MgAg$_6$Ga$_8$ (R-3)
functional: r²SCAN
Ag-4d N(E$_F$) per eV per Ag atom: 0.048
Ga-4s N(E$_F$) per eV per Ga atom: 0.096
Ga-4p N(E$_F$) per eV per Ga atom: 0.30

BiMoS (C2/m)
functional: r2SCAN+rVV10
Bi-6s N(E$_F$) per eV per Bi atom: 0.027
Bi-6p N(E$_F$) per eV per Bi atom: 0.21
Mo-4d N(E$_F$) per eV per Mo atom: 0.41
S-3p N(E$_F$) per eV per S atom: 0.075

Fe2Sn13 (P-1)
functional: r²SCAN
Fe-3d N(E$_F$) per eV per Fe atom: 1.04
Sn-5s N(E$_F$) per eV per Sn atom: 0.050
Sn-5p N(E$_F$) per eV per Sn atom: 0.28

La$_2$NiIr$_2$ (Immm)
functional: r²SCAN
La-5d N(E$_F$) per eV per La atom: 0.35
La-4f N(E$_F$) per eV per La atom: 0.034
Ni-3d N(E$_F$) per eV per Ni atom: 0.53
Ir-5d N(E$_F$) per eV per Ir atom: 0.24

CoPdCu (P4/nmm)
functional: r²SCAN
Co-3d N(E$_F$) per eV per Co atom: 1.09
Pd-4d N(E$_F$) per eV per Pd atom: 0.48
Cu-3d N(E$_F$) per eV per Cu atom: 0.13

Sc$_2$Hf$_4$Sn$_3$N$_3$ (C2/c)
functional: r²SCAN
Sc-3d N(E$_F$) per eV per Sc atom: 0.46
Hf-5d N(E$_F$) per eV per Hf atom: 0.52
Sn-5s N(E$_F$) per eV per Sn atom: 0.032
Sn-5p N(E$_F$) per eV per Sn atom: 0.22
N-2p N(E$_F$) per eV per N atom: 0.064

Ni$_2$Rh$_4$Pt$_3$ (C2/m)
functional: r²SCAN
Ni-3d N(E$_F$) per eV per Ni atom: 1.10
Rh-4d N(E$_F$) per eV per Rh atom: 1.26
Pt-5d N(E$_F$) per eV per Pt atom: 0.85

AgZn$_2$Al (Pmm2)
functional: r²SCAN
Ag-4d N(E$_F$) per eV per Ag atom: 0.052
Zn-3d N(E$_F$) per eV per Zn atom: 0.009
Al-3p N(E$_F$) per eV per Al atom: 0.27

La$_2$AgGa$_3$ (P3m1)
functional: r²SCAN
La-5d N(E$_F$) per eV per La atom: 0.29
La-4f N(E$_F$) per eV per La atom: 0.028
Ag-4d N(E$_F$) per eV per Ag atom: 0.027
Ga-4s N(E$_F$) per eV per Ga atom: 0.017
Ga-4p N(E$_F$) per eV per Ga atom: 0.11

Ti$_5$Rh$_2$In$_4$ (Pbam)
functional: r²SCAN
Ti-3d N(E$_F$) per eV per Ti atom: 0.72
Rh-4d N(E$_F$) per eV per Rh atom: 0.37
In-5s N(E$_F$) per eV per In atom: 0.018
In-5p N(E$_F$) per eV per In atom: 0.14

BaIn$_2$Al (Cmcm)
functional: r²SCAN
Ba-5d N(E$_F$) per eV per Ba atom: 0.37
In-5s N(E$_F$) per eV per In atom: 0.062
In-5p N(E$_F$) per eV per In atom: 0.24
Al-3p N(E$_F$) per eV per Al atom: 0.19

SrIrO4 (Pbcm)
functional: r²SCAN
Sr-4d N(E$_F$) per eV per Sr atom: 0.011
Ir-5d N(E$_F$) per eV per Ir atom: 0.26
O-2p N(E$_F$) per eV per O atom: 0.097

Sc$_3$Ir$_2$Zn (P4/mmm)
functional: r²SCAN
Sc-3d N(E$_F$) per eV per Sc atom: 0.31
Ir-5d N(E$_F$) per eV per Ir atom: 0.10
Zn-3d N(E$_F$) per eV per Zn atom: 0.010

NbNi$_{15}$Si$_4$ (P4/mmm)
functional: r²SCAN
Nb-4d N(E$_F$) per eV per Nb atom: 0.11
Ni-3d N(E$_F$) per eV per Ni atom: 0.22
Si-3p N(E$_F$) per eV per Si atom: 0.14

Ni$_4$Cu$_3$Si (I4/mmm)
functional: r²SCAN
Ni-3d N(E$_F$) per eV per Ni atom: 0.44
Cu-3d N(E$_F$) per eV per Cu atom: 0.16
Si-3p N(E$_F$) per eV per Si atom: 0.29

Y$_7$Ir$_2$Te$_2$ (Imm2)
functional: r²SCAN
Y-4d N(E$_F$) per eV per Y atom: 0.72
Ir-5d N(E$_F$) per eV per Ir atom: 0.21
Te-5s N(E$_F$) per eV per Te atom: 0.008
Te-5p N(E$_F$) per eV per Te atom: 0.044